First-principles data

CSiTi2 in #123 was studied in SCAN, where its density of states N(E) averaged over approximately EF ± 0.4 eV equals 0.211 states/eV per atom.
Within WC, Rh_{Co} in CaCoSi in #129 (1/8 substitution) is found to have a density of states N(E) averaged over approximately EF ± 0.4 eV of 0.605 states/eV per atom.
NbRh in Pmma was studied in DFT (LDA), where its density of states N(E) averaged over approximately EF ± 0.4 eV equals 0.914 states/eV per atom.
Within DFT-r2SCAN, a sheet of HfTaS2Se2 is found to have a density of states N(E) averaged over approximately EF ± 0.4 eV of 0.360 states/eV per atom.
Within mBEEF, CdGe4Mg in #10 is found to have a density of states N(E) averaged over approximately EF ± 0.4 eV of 0.246 states/eV per atom.
Within DFT-r2SCAN, Ir7La3Pd2 in #166 is found to have a density of states N(E) averaged over approximately EF ± 0.4 eV of 0.768 states/eV per atom.
hcp Ag in #194 was studied in DFT-r2SCAN, where its density of states N(E) averaged over approximately EF ± 0.4 eV equals 0.268 states/eV per atom.
AlCaInMg5 in #15 was studied in HISS (remark: doubtful), where its density of states N(E) averaged over approximately EF ± 0.4 eV equals 0.258 states/eV per atom.
Se8Sn2TaV in #2 was studied in r2SCAN+rVV10, where its density of states N(E) averaged over approximately EF ± 0.4 eV equals 0.367 states/eV per atom, its spin polarization P close to the Fermi level equals 34.09 % and its largest local spin magnetic moment μ_spin equals 1.758 Bohr magnetons.
Ag5Nb2Pd3Pt2 in #8 was studied in SCAN+rVV10, where its density of states N(E) averaged over approximately EF ± 0.4 eV equals 0.555 states/eV per atom.
AsMnTe2 in #164 (3:3 superlattice) was studied in DFT-PBEsol, where its density of states N(E) averaged over approximately EF ± 0.4 eV equals 0.630 states/eV per atom, its spin polarization P close to the Fermi level equals -20.14 % and its largest local spin magnetic moment μ_spin equals 3.945 Bohr magnetons.
Ge_{Al} in AlFe3 in #139 (1/8 substitution) was studied in BEEF-vdW, where its density of states N(E) averaged over approximately EF ± 0.4 eV equals 0.922 states/eV per atom, its spin polarization P close to the Fermi level equals -35.15 %, its total magnetization of the cell equals 46.17 Bohr magnetons and its largest local spin magnetic moment μ_spin equals 2.378 Bohr magnetons.